[r²SCAN] ZrCo3Al2 in P4/mmm: enthalpy of formation = -0.4 eV/atom
[r2SCANh] LaHSe in P63/mmc: enthalpy of formation = -1.8 eV/atom
[rev-vdW-DF2] InSbTe in Pnma: enthalpy of formation = -0.2 eV/atom
[r²SCAN] Sc2MoFe3 in P63/mmc: enthalpy of formation = 0.0 eV/atom
[r²SCAN] CoPdRu in P3m1 (remark: doubtful: it includes the strain energy of another functional's geometry): enthalpy of formation = 0.1 eV/atom
[LDA] CrAg8 in I4/mmm (remark: doubtful: it includes the strain energy of another functional's geometry): enthalpy of formation = 0.2 eV/atom
[r²SCAN] Pb2CuPaS5 in Cmc21: enthalpy of formation = -1.1 eV/atom
[r2SCAN+U] Cu5O8Pt2Zn in Cmmm: enthalpy of formation = -0.9 eV/atom